DFT results

compound	symmetry	method	L*	CIELAB red-green coordinate a*	CIELAB b*	CIELAB chroma
Ti2CoZn2	I4/mmm	DFT-r2SCAN	78	0.00	2	2
CaNi2Rh3	P6/mmm	DFT-r2SCAN	87	-1	0.00	1
LiSr3Cd	Cmcm	DFT-r2SCAN	78	10	11	15
ScNi2Ir	P4/mmm	DFT-r2SCAN	82	-3	1	3